Computed values

| crystal | space group | method | remark | result |
|---|---|---|---|---|
| Mn3Co4Sn | I4/mmm | HSE06 hybrid DFT | doubtful | unit-cell volume (Z = 2) 227.7 Å³ |
| ZnSe (zinc selenide) | - | r2SCAN meta-GGA | - | unit-cell volume (8 atoms) 181.8 Å³ |